{"formula": "a-Si42.86N57.14", "case": "interstitial Cl atom, ⟨…⟩ over sites", "xc": "HSE06", "remark": "this method missed its lab check in oxides; a learned potential made the glass; only 2 of 6 sites gave a value", "vertical level above valence band (charge +1 to 0) [eV]": 3.57, "vertical level below conduction band (charge +1 to 0) [eV]": 0.56}